First-principles data

## CoPt4 [I4/mmm], +0.8% biaxial strain in the (001) plane
GGA-PBEsol results
net magnetic moment μ: 0.56 μB per atom

## Ca4AsSe2I [P2/m]
r2SCAN+rVV10 results
energy above the hull (EAH): 65 meV per atom
cohesive energy per atom: 4.28 eV per atom
ρ: 3.90 g cm⁻³
formation energy with SOC: -1.925 eV per atom

## tetragonal intermetallic ZrTi₃Al₄ [P4/mmm]
r²SCAN results
volume per atom: 16.9 Å³/atom

## orthorhombic K₅RhO₄F₂ [Amm2]
r2SCAN shifted to the HSE06 gap results
calculated absorption onset relative to the band gap: 0.05 eV
absorption threshold for vertical transitions at α = 10 μm⁻¹: 2.66 eV
α_dir(589 nm): 0.00 per μm
ideal solar conversion efficiency of a 0.5 micron thick PV cell without phonon-assisted absorption: 8.9 %

## tetragonal Pb₅S₄Te [I-4m2]
HSE results
lowest q = 0 optical phonon frequency ν_opt (minus sign if imaginary): -39.49 cm⁻¹

## monoclinic Bi₂Te₂O₅(TeO₃)₂ [P2₁/c], Biᵢ
r2SCAN with HSE06 band edges results
remark: further charges may be stable
no. of unpaired e⁻ (charge -3): 0.00

## α-Pt₂Si(100)/trigonal CaMg₂Sb₂(0001) junction, lattice match 2
r2SCAN+rVV10 results
shortest interatomic distance across the interface: 2.60 Å
interface dipole: 1.93 eV

## laitakarite (Bi₄Se₃), electrons as charge carriers
r2SCAN + spin-orbit coupling results
remark: The undoped crystal's own electrons and holes change the coefficient by 10 μV/K or more up to 10²⁰ per cm³ at 300 K, up to 10²¹ at 600 K and up to 10²¹ at 900 K, and the second set's often at heavier doping and lower temperature too. Those values hang on the overlap, and on giving electrons and holes the same relaxation time. r2SCAN can close a real gap. HSE06 gives these bands no gap
S (900 K, doping 1e+18 cm⁻³): -75 μV/K
S (900 K, doping 1e+19 cm⁻³): -76 μV/K
S (900 K, doping 1e+20 cm⁻³): -83 μV/K
S (900 K, doping 1e+21 cm⁻³): -62 μV/K

## rhombohedral barium iridium niobium oxide Ba₄Ir₃NbO₁₂ [R-3m]
r²SCAN results
highest LO frequency of the IR-active modes: 723 cm⁻¹

## tetragonal intermetallic Ti₄NiPt [P4/mmm], 1 + 1 superlattice
DFT-LDA results
remark: doubtful: it includes the strain energy of another functional's geometry
ΔHf: -0.49 eV per atom

## BaCe(PO4)2 [C2/c]
r²SCAN results
hole effective mass along c: 1.9 m0
hole eff. mass (b direction): 3.3 m0
mh* normal to the bc plane: 42 m0

## trigonal strontium zinc antimonide SrZn₂Sb₂ [P-3m1], Li_Sr
r2SCAN+rVV10 with HSE06 band edges results
E(0/−) - E_VBM: 0.01 eV
E_CBM - E(0/−): 0.36 eV

## rhombohedral scandium magnesium selenide Sc₂MgSe₄ [R3m]
GGA-PBEsol results
volume per atom: 25.7 Å³/atom

## rhombohedral In₂Ga₃P₄Sb [R3m], +0.8% biaxial strain in the (0001) plane
GGA-PBEsol results
remark: without LO-TO splitting
highest Γ-point phonon frequency: 357 cm⁻¹

## monoclinic barium yttrium sulfide Ba₂YS₃(010) surface [C2/m], 12.6 Å film
SevenNet-l3i5 (machine-learned potential) results
surface energy γ: 0.62 J m-2

## non-crystalline 19Nb₂O₅–10.7BaO–70.2TeO₂ (mol%)
r2SCAN+rVV10 results
remark: a learned potential made the glass
harmonic specific heat at 500 K: 0.457 J/(g K)
harmonic specific heat at 600 K: 0.472 J/(g K)

## trigonal tantalum niobium indium carbide TaNbInC [P-3m1]
HSE results
ΔHf: -0.55 eV per atom

## tetragonal intermetallic La₄PdZn [P4/mcc]
GGA-PBEsol results
lowest q = 0 optical phonon frequency ν_opt (minus sign if imaginary): 31.08 cm⁻¹

## epsilon-TaN [P-62m]
DFT-LDA results
remark: doubtful: the average over energy may be far from the value at the Fermi level itself, and can even change the other way
density of states N(E) averaged over approximately EF ± 0.2 eV: 0.104 states/eV per atom

## TaPO5 [P4/nmm]
r²SCAN results
elastic constant C44: 53.36 GPa
Poisson's ratio from the Hill-averaged bulk and shear moduli: 0.282
longitudinal wave velocity of the polycrystalline aggregate: 6.568 km/s
polycrystalline transverse sound velocity: 3.618 km/s
elastic Debye temperature θD: 526.2 K

## monoclinic zinc beryllium selenide ZnBe₂Se₃ [Cc]
AMSET without the carriers' screening of phonons (r2SCAN's bands fitted to HSE06's, with spin-orbit coupling) results
relative contribution of polar optical phonons to hole scattering in the pure crystal at 900 K: 95 %
AMSET peak σS² along the most favorable axis divided by σS² along the least favorable axis at equal p-type doping and 900 K: 1.3
p-type PF_max (AMSET, best axis, 900 K): 16.7 μW/(cm K²)
σ (p = 10¹⁹ cm⁻³, 900 K, AMSET): 17 S/cm
μh (p = 10¹⁹ cm⁻³, 900 K, AMSET): 10 cm² V⁻¹ s⁻¹

## SrPdPt2O6 [Cmmm], holes
r2SCAN + spin-orbit coupling results
remark: The undoped crystal's own electrons and holes change the coefficient by 10 μV/K or more up to 10¹⁸ per cm³ at 300 K, up to 10²⁰ at 600 K and up to 10²⁰ at 900 K, and the second set's often at heavier doping and lower temperature too. Those values hang on the gap, and on giving electrons and holes the same relaxation time. r2SCAN usually makes a gap too narrow. HSE06 gives these bands a gap of 1.67 eV
S (900 K, doping 1e+18 cm⁻³): 17 μV/K
S (900 K, doping 1e+19 cm⁻³): 40 μV/K
S (900 K, doping 1e+20 cm⁻³): 213 μV/K
S (900 K, doping 1e+21 cm⁻³): 211 μV/K

## Zr2Pd2Al [C2/c]
r²SCAN results
stiffness coefficient c11: 229 GPa
stiffness coefficient c12: 116 GPa
stiffness coefficient c13: 99.9 GPa
stiffness coefficient c22: 168 GPa
stiffness coefficient c23: 131 GPa
stiffness coefficient c33: 201 GPa

## tetragonal intermetallic Mg₃AgZn₂ [P4/mmm]
r²SCAN results
average atomic basin volume of magnesium from Bader analysis: 6.4 Å³
average atomic basin volume of silver from Bader analysis: 30.0 Å³
average atomic basin volume of zinc from Bader analysis: 28.2 Å³

## NdPt [Pnma]
r²SCAN results
remark: metallic, and in good metals electrons carry most of the heat
B/G ratio: 3.21
longitudinal acoustic velocity: 3.49 km/s
speed of sound (transverse waves): 1.64 km/s
Debye sound velocity vD: 1.85 km/s
Debye temperature: 190 K
κ_min: 0.45 W/m-K

## tetragonal intermetallic Sr₂Au₄Ga₃Al [P-4m2]
r²SCAN results
bulk elastic modulus: 79 GPa

## orthorhombic barium silver gold oxide Ba₄AgAuO₆ [Cmcm], Au_Ba, site 8g at 0.15 0.93 0.25
r2SCAN with HSE06 band edges results
remark: further charges may be stable
zero-phonon line (ZPL) for electron capture at q = 0: 2.26 eV
E_rel (e⁻ capture at q = 0): 0.40 eV
average phonon energy ⟨ħω⟩ for electron trapping at a defect of charge 0: 47 meV
lower bound on the Huang–Rhys factor S for electron capture in charge state 0: 8.6
configuration-coordinate crossing-point barrier for electron capture by the 0 charge state: 2.15 eV
peak emission energy Eem for electron capture at charge 0 (if radiative): 1.86 eV

## cubic intermetallic ZrAl₆ [Fm-3m]
GGA-PBEsol results
ΔHf: -0.19 eV per atom

## orthorhombic silver scandium tin telluride AgScSnTe₃ [Cmcm]
HSE results
calculated Eg (direct): 1.28 eV
calculated band gap including spin-orbit coupling: 0.26 eV
calculated smallest direct gap including spin–orbit coupling (SOC): 1.08 eV

## trigonal scandium zirconium tin carbide ScZrSnC [P-3m1]
r²SCAN results
density of states at the Fermi level: 0.48 per eV per atom

## rhombohedral yttrium indium sulfide Y₂In₂S [R-3m]
HISS results
calculated energy band gap: 0.00 eV

## MnCo2B2 [P-3m1]
r²SCAN results
calculated energy band gap: 0.00 eV